According to r2SCAN+rVV10 with independent particles and HSE06's gap, at 589 nm, 3R-CuInO2 has a refractive-index anisotropy Δn at 589 nm (when below the direct energy gap) of 0.202 and a n at 589 nm (for ħω < direct Eg) of 2.15.
At the r2SCAN with independent particles and HSE06's gap, at 589 nm level, R-Nb2O5 shows a refractive-index anisotropy Δn at 589 nm (when below the direct energy gap) of 0.202 and a n at 589 nm (for ħω < direct Eg) of 2.18.
According to r2SCAN with independent particles and HSE06's gap, at 589 nm, tetragonal O3SrTi (No. 140) has a refractive-index anisotropy Δn at 589 nm (when below the direct energy gap) of 0.001 and a n at 589 nm (for ħω < direct Eg) of 2.32.
According to r2SCAN with independent particles and HSE06's gap, at 589 nm, AgCsF6Sn (No. 149) has a refractive-index anisotropy Δn at 589 nm (when below the direct energy gap) of 0.009 and a n at 589 nm (for ħω < direct Eg) of 1.43.
At the r2SCAN+rVV10 with independent particles and HSE06's gap, at 589 nm level, N2NaTa (No. 166) shows a refractive-index anisotropy Δn at 589 nm (when below the direct energy gap) of 0.761 and a n at 589 nm (for ħω < direct Eg) of 2.97.
At the r2SCAN+rVV10 with independent particles and HSE06's gap, at 589 nm level, AuKS (No. 63) shows a refractive-index anisotropy Δn at 589 nm (when below the direct energy gap) of 0.473 and a n at 589 nm (for ħω < direct Eg) of 2.33.
According to r2SCAN with independent particles and HSE06's gap, at 589 nm, CdK6O4 (No. 186) has a refractive-index anisotropy Δn at 589 nm (when below the direct energy gap) of 0.009 and a n at 589 nm (for ħω < direct Eg) of 1.82.
According to r2SCAN+rVV10 with independent particles and HSE06's gap, at 589 nm, AuO4Sb (No. 65) has a refractive-index anisotropy Δn at 589 nm (when below the direct energy gap) of 0.491 and a n at 589 nm (for ħω < direct Eg) of 2.21.
According to r2SCAN with independent particles and HSE06's gap, at 589 nm, karrooite (MgTi2O5) (Cmcm) has a refractive-index anisotropy Δn at 589 nm (when below the direct energy gap) of 0.100 and a n at 589 nm (for ħω < direct Eg) of 2.15.
According to r2SCAN with independent particles and HSE06's gap, at 589 nm, Ba2P2Se6 (P21/c) has a refractive-index anisotropy Δn at 589 nm (when below the direct energy gap) of 0.137 and a n at 589 nm (for ħω < direct Eg) of 2.52.
According to r2SCAN with independent particles and HSE06's gap, at 589 nm, Ca4AsCl5 (R-3m) has a refractive-index anisotropy Δn at 589 nm (when below the direct energy gap) of 0.017 and a n at 589 nm (for ħω < direct Eg) of 2.00.
According to r2SCAN with independent particles and HSE06's gap, at 589 nm, AsB3Se6 (No. 148) has a refractive-index anisotropy Δn at 589 nm (when below the direct energy gap) of 0.341 and a n at 589 nm (for ħω < direct Eg) of 2.25.
According to r2SCAN+rVV10 with independent particles and HSE06's gap, at 589 nm, Zn2SbBF4 (P212121) has a refractive-index anisotropy Δn at 589 nm (when below the direct energy gap) of 0.167 and a n at 589 nm (for ħω < direct Eg) of 2.17.